First-principles data

compound, space group, system, method, Seebeck coefficient with 10²⁰ electrons per cm³ at 300 K from the bands alone [μV/K], conductivity mass with 10²⁰ electrons per cm³ at 300 K [mₑ], complexity factor with 10²⁰ electrons per cm³ at 300 K, peak power factor with electrons at 300 K for 10 fs [μW/(cm K²)], peak power factor with electrons at 300 K for 10 fs along the best axis [μW/(cm K²)], ratio of the best axis's peak power factor with electrons at 300 K to the worst axis's at that doping
CdAs2, #41, "temperature: 300, bands: hse06, doping: 20", "Boltzmann transport at a constant relaxation time (r²SCAN's bands fitted to HSE06's, with spin-orbit coupling)", -93, 0.32, 3.3, 6.7, 11.1, 3.4
ordered Sn0.75Ge0.25, #122, "temperature: 300, bands: hse06, doping: 20", "Boltzmann transport at a constant relaxation time (r²SCAN's bands fitted to HSE06's, with spin-orbit coupling)", -70, 0.12, 9.3, 12.7, 12.9, 1.0